| compound | symmetry | functional | BSE-calculated electron–hole binding energy of the lowest-lying spin-singlet exciton [eV] | energy offset ΔE of the lowest optically bright exciton from the lowest singlet state [meV] | energy difference ΔE between the first non-dark singlet state and the lowest singlet state [meV] | total oscillator strength per unit volume of the lowest-energy bright exciton [per nm³] | oscillator strength of the first bright exciton along its strongest polarization direction [per nm³] | exciton singlet–triplet splitting [meV] |
|---|---|---|---|---|---|---|---|---|
| VSbO4 (vanadium antimonate) | #11 | the Bethe-Salpeter equation (on r2SCAN's bands) | 0.610 | 0.000 | 0.000 | 0.66 | 2.0 | 132.0 |